First-principles data

We ran DFT (r2SCAN) on Ga3Mn (P4_2/mnm) and found that its net magnetic moment μ is 0.00 μB per atom.
We ran r²SCAN+U on Mo8O32RuZr7 (I-42m) and found that its net magnetic moment μ is 0.33 μB per atom.
We ran DFT (r2SCAN) on DyNiSn (Pnma) and found that its EFG Vzz (Ni) is 2.13 ×10²¹ V/m², its quadrupole asymmetry parameter for nickel is 0.97, its Ni quadrupolar coupling magnitude is 8.35 MHz, its highest-frequency Ni NQR line is 4.79 MHz, its EFG Vzz (Sn) is 10.1 ×10²¹ V/m² and its quadrupole asymmetry parameter for tin is 0.09.
We ran DFT (r2SCAN) on AcHRuSi (P4/nmm) and found that its number of electrons in occupied 6d states per Ac atom is 1.9, its occupied Ac 6d band center relative to the Fermi level is -3.21 eV, its number of electrons in occupied 5f states per Ac atom is 0.4, its occupied Ac 5f band center relative to the Fermi level is -2.85 eV, its number of electrons in occupied 4d states per Ru atom is 7.5 and its occupied Ru 4d band center relative to the Fermi level is -2.45 eV.